Simulation summary

r2SCAN meta-GGA predicts that Na5GdO4 (Pmmn) has a cell volume V of 324.0 Å³ and a number of formula units Z of 2. r2SCAN meta-GGA gives CsAlS2 (C2/c) a unit cell volume of 501.3 Å³ and a number of formula units Z of 4. PET-OMat-S (machine-learned potential) gives Pd3Zn (Fm-3m) a conventional cell volume of 241.5 Å³, a number of atoms in the cell of 16 and a volume per atom of 15.09 Å³. optB88-vdW predicts that BaSr3O4 (Pm-3m) has a cell volume of 148.6 Å³, a number of formula units Z of 1 and a volume per atom of 18.57 Å³.